Computed values

| formula | space group | system | lab value | method | remark | enthalpy of formation [eV/atom] |
|---|---|---|---|---|---|---|
| CoNiAu2Cu2In2 | P-4m2 | 1 + 1 superlattice | - | HSE06 | not the ground state; doubtful: it includes the strain energy of another functional's geometry | -0.13 |
| Ag3Pt | P-6m2, No. 187 | - | - | r2SCAN | - | -0.03 |
| AgBi2NpO8 | P-1 | - | - | r2SCAN | - | -1.53 |
| Na2CaCoO4 | I-4 | - | - | r2SCAN+U | - | -1.81 |
| Ag2Br8SnTl | P-1, No. 2 | - | - | r2SCAN+rVV10 | - | -0.60 |
| Mg5Ta3Zr | C2/c, No. 15 | - | - | HSE06 | doubtful: it includes the strain energy of another functional's geometry | 0.13 |
| CsK2MoS4 | Fmm2, No. 42 | - | - | r2SCAN+rVV10 | - | -1.16 |
| InNY2Zr | P4/mmm, No. 123 | - | - | r2SCAN+rVV10 | - | -1.12 |
| NaMgBr2Cl | Cmcm | - | - | r2SCAN | - | -1.85 |
| anti-ReO3 Cu3N | - | - | formation enthalpy 17.8 kcal/mol (298 K) | PBE | - | 0.30 |
| SrCa2Br6 | C2/m | - | - | r2SCAN+rVV10 | - | -2.32 |
| Cl4EuNd3O4 | Pmm2, No. 25 | - | - | r2SCAN | - | -3.26 |
| CoIn | P6/mmm, No. 191 | - | - | r2SCAN | - | 0.02 |
| C8H8N4O2S | Cc, No. 9 | - | - | r2SCAN+rVV10 | - | -0.10 |
| CuAl3P2S2 | P-4m2 | - | - | MACE-MPA-0 (machine-learned potential) | - | -0.70 |
| Ca2MnTe3 | Cmcm, No. 63 | - | - | r2SCAN+rVV10 | - | -1.39 |
| Ir2(SO4)3 | R-3 | - | - | r2SCAN | - | -1.09 |
| Ta3Ni2 | I4/mmm | - | - | HSE06 | doubtful: it includes the strain energy of another functional's geometry | -0.17 |
| Sr4BeCdP2As2 | Pm | - | - | MACE-MPA-0 (machine-learned potential) | - | -0.84 |
| K3LaS6U2 | C2/m, No. 12 | - | - | r2SCAN+rVV10 | - | -1.92 |
| Br8Na3NiTl3 | R-3m, No. 166 | - | - | r2SCAN+U+rVV10 | - | -1.18 |
| HoIr | Pm-3m, No. 221 | - | formation enthalpy -161 kJ/mol (298 K, high temperature calorimetry) | SCAN | - | -1.02 |
| CGePb | I4_1md, No. 109 | - | - | MS-B86bl | doubtful: it includes the strain energy of another functional's geometry | 0.96 |
| Y0.125Gd0.875NbO4 | C2/c, No. 15 | disordered solid solution | - | r2SCAN | - | -3.42 |